With r2SCAN+rVV10, we obtain for Pnma NiSi(001) on C2 Ni5Ge3(001) an interfacial work of separation of 3.69 J/m^2, a shortest distance across the interface of 2.23 Å and a Φ(NiSi) − Φ(Ni5Ge3) of -0.11 eV.

With r2SCAN+rVV10, we obtain for C2 Ni5Ge3(001) deposited on Pmc21 InGaN2(010) [wurtzite (10-10)] (remark: this method failed a lab check: work of separation) an interfacial work of separation of 2.60 J/m^2.

Calculations on I4/mmm MoSi2(001) deposited on R-3m BaSiF6(10-10) with r2SCAN+rVV10 (remark: this method failed a lab check: work of separation) yield an interfacial work of separation of 0.313 J/m^2.

Calculations on P-62m TaN(10-10) on P41212 TeO2(110) with r2SCAN+rVV10 (remark: this method failed a lab check: work of separation) yield an interfacial work of separation of 3.20 J/m^2.

With r2SCAN+rVV10, we obtain for I41/amd ZrSiO4(110) deposited on Pnma Li3PO4(100) an interfacial work of separation of 0.491 J/m^2, a shortest distance across the interface of 2.00 Å and an interface dipole (ID) of 1.21 eV.

With r2SCAN+rVV10, we obtain for R-3m LiPb(10-11) deposited on C2221 Y3TaO7(010) (remark: this method failed a lab check: work of separation) an interfacial work of separation of 0.895 J/m^2.

Calculations on P63/mmc Zr2InN(0001) deposited on P-43m Cu3TaSe4(110) with r2SCAN+rVV10 (remark: this method failed a lab check: work of separation) yield an interfacial work of separation of 2.58 J/m^2.

Calculations on Fm-3m LiBr(100) deposited on F-43m GaSb(100) with r2SCAN+rVV10 yield an interfacial work of separation of 0.206 J/m^2, a shortest distance across the interface of 3.16 Å and an interface dipole (ID) of -0.499 eV.

With r2SCAN+rVV10, we obtain for P42/mnm IrO2(110) deposited on Pnma CaSc2O4(001) (remark: this method failed a lab check: work of separation) an interfacial work of separation of 1.32 J/m^2.

Calculations on Al-ended V2AlC(0001) (211 MAX structure) covered by Ag(001) with r2SCAN+rVV10 yield an interfacial work of separation of 2.51 J/m^2, a Wad (capped at 2γ_metal) of 2.51 J/m^2, an angle of contact of 20.3 deg and an interfacial distance of 2.17 Å.

With r2SCAN+rVV10, we obtain for R-3c LaCuO3(01-12) deposited on I-4 ZnGa2Se4(100) (remark: this method failed a lab check: work of separation) an interfacial work of separation of 0.86 J/m^2.

With r2SCAN+rVV10, we obtain for P2/c MgWO4(010) deposited on Cmc21 Ge2ON2(010) an interfacial work of separation of 1.68 J/m^2, a shortest distance across the interface of 1.90 Å and an interface dipole (ID) of -1.88 eV.